First-principles data

Q: What does r2SCAN give for orthorhombic chromium sulfide bromide (space group Pmmn)?
A: The net moment is 3.0 μB/formula unit.

Task: estimate the r2SCAN result for cubic MgIr2Se4 (space group Fd-3m).
Answer: total spin moment 0.00 μB per formula unit